Computed values

* ordered Mg₀.₅Hg₀.₅O (R3̄m, no. 166), La_Hg center: r2SCAN with HSE06 band edges (remark: further charges may be stable) number of unpaired electrons (q = +2) 1, number of unpaired electrons (q = +1) 0.00, number of unpaired electrons (q = 0) 1
* YScO₂(O₂) (Cm, no. 8), C_O center, 2a site at (0.78, 0, 0.66): r2SCAN with HSE06 band edges number of unpaired electrons (q = +2) 0.00, number of unpaired electrons (q = 0) 2, number of unpaired electrons (q = -1) 1, number of unpaired electrons (q = -2) 0.00
* SrTiN₂ (P4/nmm, no. 129), Al_Ti center: r2SCAN with HSE06 band edges (remark: further charges may be stable) number of unpaired electrons (q = 0) 1, number of unpaired electrons (q = -1) 0.00
* 15R-ZnS, Cu_Zn center, 3a site at (0, 0, 0): r2SCAN with HSE06 band edges (remark: further charges may be stable) number of unpaired electrons (q = 0) 1, number of unpaired electrons (q = -1) 0.00
* AgCuZnSnSe₄ (I4̄, no. 82), V_Zn center: r2SCAN+rVV10 with HSE06 band edges (remark: further charges may be stable) number of unpaired electrons (q = -1) 1, number of unpaired electrons (q = -2) 0.00
* Li7NbO6 (R3), O vacancy, site 9b at 0.05 0.68 0.1: r2SCAN with HSE06 band edges (remark: The perfect crystal gains by a distortion that a defect or a carrier set off in another calculation, so it is probably unstable at 0 K, and these numbers are for the undistorted form) number of unpaired electrons (q = +2) 0.00, number of unpaired electrons (q = +1) 1, number of unpaired electrons (q = -1) 1
* ordered Mg₀.₇₅Cd₀.₂₅Te (P4̄3m, no. 215), In_Cd center: r2SCAN+rVV10 with HSE06 band edges number of unpaired electrons (q = +1) 0.00, number of unpaired electrons (q = 0) 1, number of unpaired electrons (q = -1) 0.00
* Li2MgBr4 (Cmmm), Mn on Mg's site: r2SCAN with HSE06 band edges number of unpaired electrons (q = +2) 3, number of unpaired electrons (q = +1) 4, number of unpaired electrons (q = 0) 5, number of unpaired electrons (q = -1) 4
* CdZnTe2 (I-42d), In on Cd's site: r2SCAN+rVV10 with HSE06 band edges number of unpaired electrons (q = +1) 0.00, number of unpaired electrons (q = 0) 1, number of unpaired electrons (q = -1) 0.00
* CuAlTeS (Cc, no. 9), V_Al center: r2SCAN with HSE06 band edges number of unpaired electrons (q = -2) 1, number of unpaired electrons (q = -3) 0.00
* ordered CdSe₀.₇₅S₀.₂₅ (Pmn2₁, no. 31), Fe_Cd center, 2a site at (0, 0.83, 0.48): r2SCAN+rVV10 with HSE06 band edges number of unpaired electrons (q = +1) 5, number of unpaired electrons (q = 0) 4
* AsSF (P2₁/m, no. 11), Fᵢ center: r2SCAN+rVV10 with HSE06 band edges number of unpaired electrons (q = +1) 0.00, number of unpaired electrons (q = 0) 1, number of unpaired electrons (q = -1) 0.00
* K₄Er₃ScO₈ (R3̄m, no. 166), Ba_K center, atomic position 9e: 0.5, 0, 0: r2SCAN with HSE06 band edges (remark: further charges may be stable) number of unpaired electrons (q = +1) 0.00, number of unpaired electrons (q = 0) 1
* HP-clinoenstatite MgSiO₃, F_O center, 8f site, fractional coordinates 0.12, 0.27, 0.13: r2SCAN with HSE06 band edges number of unpaired electrons (q = +1) 0.00, number of unpaired electrons (q = 0) 1, number of unpaired electrons (q = -1) 0.00
* Ba₅Re₃O₁₅Cl (P6₃cm, no. 185), K_Ba center, Wyckoff position 6c at (0.26, 0, 0.24): r2SCAN with HSE06 band edges number of unpaired electrons (q = +2) 1, number of unpaired electrons (q = +1) 0.00, number of unpaired electrons (q = 0) 1, number of unpaired electrons (q = -1) 0.00
* NdMoO₄Br (P1̄, no. 2), Mn_Mo center, Wyck. 2i, x/a = 0.23, y/b = 0.82, z/c = 0.13: r2SCAN with HSE06 band edges number of unpaired electrons (q = 0) 1, number of unpaired electrons (q = -1) 2, number of unpaired electrons (q = -2) 3